r²SCAN predicts that WC-type NNb [P-6m2, No. 187] has a unit cell volume of 21.72 Å³ and a number of formula units Z of 1.

r²SCAN predicts that HfFeAl5 [P4/mmm] has a unit cell volume of 111.9 Å³ and a number of atoms in the cell of 7.

optB88-vdW predicts that Al2C2Hf3Ta [P3m1, No. 156] has a unit cell volume of 128.5 Å³ and a number of atoms in the cell of 8.

SevenNet-0 (machine-learned potential) predicts that LuNbO8ScTa [P2, No. 3] has a unit cell volume of 148.6 Å³ and a number of formula units Z of 1.